DFT results

compound, space group, system, functional, remark, result
Ag3RuO4, P4122, -, DFT-HSE06, -, theoretical Eg 1.6 eV
Ir₂Ni, P3̄m1, (112̄0) plane strained biaxially by +0.75%, N12, -, electronic density of states near the Fermi level (within about 0.2 eV) 1.321 states/eV per atom; average band velocity magnitude at EF 3.866 10⁵ m/s; elastic strain energy 2.652 meV per atom; direction-averaged in-plane stress σip (positive for tension) 4.476 GPa
Sr₂YPaP₄, P2/m, -, r2SCAN+rVV10, -, shortest Pa–P distance 2.75 angstrom; shortest Y–P distance 2.85 angstrom; shortest Sr–P distance 3.04 angstrom
Cs₂KNiF₆, Fm3̄m, "Cs-site Rb, 1-in-8 replacement", r2SCAN+rVV10, -, electronic density of states near the Fermi level (within about 0.4 eV) 0.438 states/eV per atom; spin polarization near the Fermi level -48.15 %; net magnetic moment of the simulation cell (spin only) 11.99 Bohr magnetons; maximum local spin moment 2.191 Bohr magnetons
Sr3Pt2Bi3, Cmcm, -, r2SCAN+rVV10, -, occupation n_5d per Pt atom 9.3; occupied Pt 5d band center relative to the Fermi level -2.89 eV; occupation n_6s per Bi atom 1.8; occupied Bi 6s band center relative to the Fermi level -11.17 eV; occupation n_6p per Bi atom 4.0; occupied Bi 6p band center relative to the Fermi level -2.74 eV
Y₂Ge₂O₇, Fd3̄m, temperature: 300, "Boltzmann equation in PET-MAD, on a structure that the potential relaxed and DFT didn't", -, "relative coherence contribution to the lattice thermal conductivity at 300 K (BTE, machine-learned potential) 8.49 %; relative weight of the four-phonon channel in the scattering of phonons that carry heat, from MLIP-based Boltzmann transport at 300 K 10.2 %; phonon mean free path at 50% cumulative lattice thermal conductivity at 300 K (BTE, machine-learning potential) 46.0 nm; κL along a at 300 K (MLIP, BTE) 8.00 W/m-K; κ_lat along the b axis at 300 K from the phonon Boltzmann equation with a machine-learned potential 8.00 W/m-K; lattice contribution to the c-axis thermal conductivity at 300 K from Boltzmann transport theory with a machine learning potential (MLP) 8.00 W/m-K"
Fe₅GaGe₂, I4/mmm, -, DFT-r2SCAN, -, mass per unit volume 7.98 g/cm3; formation energy with respect to competing phases 104 meV per atom; cohesive energy Ec 4.23 eV atom⁻¹; DOS(EF) 0.54 per eV per atom
CsMgAsO4·6H2O, F-43m, holes, HSE06+SOC, "The holes are so heavy that they may hop rather than move in bands, which the calculation assumes", 600 K Seebeck coefficient when doped to 1e+18 carriers per cubic centimeter 823 μV K⁻¹; 600 K Seebeck coefficient when doped to 1e+19 carriers per cubic centimeter 625 μV K⁻¹; 600 K Seebeck coefficient when doped to 1e+20 carriers per cubic centimeter 426 μV K⁻¹; 600 K Seebeck coefficient when doped to 1e+21 carriers per cubic centimeter 226 μV K⁻¹
Sc₃Ni₂Ir, P3̄m1, -, DFT-r2SCAN, the crystal is unstable, energy released on H₂ uptake 1.88 eV per molecule
1L WSe₂/a-CaO interface, -, -, dielectric-dependent PBE0, a learned potential made the glass; this method failed its lab check, theoretical Eg of the dielectric 4.768 eV
Ca₂MnRh₃, R3̄m, -, DFT-r2SCAN, -, shear elastic modulus 45.4 GPa; Young's modulus 120 GPa; Poisson's ratio (μ) 0.32; mass per unit volume 6.87 g/cm3; modulus of hydrostatic compression 109 GPa; universal elastic anisotropy (AU) 0.51
Zr2NiCu3Al2, P3m1, -, DFT-r2SCAN, "metallic, and in good metals electrons carry most of the heat", Pugh ratio (K/G) 1.91; longitudinal wave velocity 6.04 km/s; sound velocity vT (shear mode) 3.35 km/s; Debye-averaged speed of sound 3.74 km/s; TD 450 K; κ_min 1.2 W/m-K